Calculated properties

Formula, Symmetry, Method, Cell volume (hexagonal axes) [Å³], Number of atoms in the cell, Volume per atom [Å³]
Zn3Cd2SeTe4, R3m, r2SCAN meta-GGA, 897.5, 30, 29.92